{"compound": "Ba1 F2 S1 Sr1", "space_group": "I4mm, #107", "method": "r2SCAN+U, at the ground state's structure", "predicted Ce³⁺ 5d level position below the host CBM [eV]": 1.20}
{"compound": "CaZn(CO3)2", "space_group": "P-421m", "method": "PBEsol, at the ground state's structure", "predicted Ce³⁺ 5d level position below the host CBM [eV]": 0.77}
{"compound": "Al2 La2 O12 Sc2 Si1 Sr1", "space_group": "I41/acd, #142", "method": "r2SCAN+U, at the ground state's structure", "predicted Ce³⁺ 5d level position below the host CBM [eV]": 0.29}
{"compound": "Ca3 Ga2 O12 Si3", "space_group": "Ia-3d, #230", "method": "r2SCAN+U, at the ground state's structure", "predicted Ce³⁺ 5d level position below the host CBM [eV]": 1.09}